We ran r2SCAN+U shifted to the HSE06 gap on Mn(SO4)F in C2/c and found that its refractive index at 589 nm (along b) is 1.70, its refractive index at 589 nm (at 55° from a) is 1.93 and its refractive index at 589 nm (at 27° from c) is 2.21. When TaS2H in R3m is calculated with rVV10, the lowest optical phonon at the zone centre (negative if imaginary) is 245.8 cm⁻¹. When ScRhIn4Ga in P4/mmm is calculated with r2SCAN, the quadrupole coupling size (Ga) is 12.6 MHz and the highest NQR line (Ga) is 6.28 MHz. When Sc8C3NS3 in R-3m is calculated with r2SCAN, the reflectance (450 nm) is 33 %, the reflectance (550 nm) is 34 %, the reflectance (633 nm) is 31 % and the reflectance (650 nm) is 31 %.